formula, space group, functional, volume of the conventional unit cell (Z = 8) [Å³]
Cu2O, Fd-3m, r²SCAN, 587.3